Computed values

| Crystal | Space group | Method | Remark | Result |
|---|---|---|---|---|
| La2Au3In5 | Cmc2_1 | r2SCAN meta-GGA | - | theoretical density 9.98 g/cc; energy relative to competing phases -4 meV/atom; cohesive energy E_c 3.69 eV/atom; DOS at E_F 0.42 per eV per atom |
| a-Si17As11Se72 | - | a learned potential | - | mass per unit volume 3.608 g/cc; number density of atoms 31.091 atoms/nm³; mean coordination number 2.455 |
| ScSbTe3 | R3m | r2SCAN meta-GGA | - | theoretical density 5.67 g/cc; energy relative to competing phases 16 meV/atom; cohesive energy E_c 3.45 eV/atom |
| Fe3GaN | R-3m | r2SCAN meta-GGA | - | theoretical density 7.49 g/cc; energy relative to competing phases 175 meV/atom; cohesive energy E_c 4.41 eV/atom; DOS at E_F 0.19 per eV per atom |
| TlAg47S24 | Amm2 | r²SCANh | - | theoretical density 6.75 g/cc; energy relative to competing phases 12 meV/atom |
| KCdGe | P2_1/c | r2SCAN meta-GGA | - | theoretical density 4.45 g/cc; energy relative to competing phases 78 meV/atom; cohesive energy E_c 2.07 eV/atom; DOS at E_F 0.07 per eV per atom |
| a-(SiO2)0.91(BaO)0.09 | - | r²SCAN+rVV10 | a learned potential made the glass | mass per unit volume 2.62 g/cc |
| LuHf4N5 | I4/m | r2SCAN meta-GGA | - | theoretical density 13.46 g/cc; energy relative to competing phases 31 meV/atom; cohesive energy E_c 7.30 eV/atom; DOS at E_F 0.27 per eV per atom |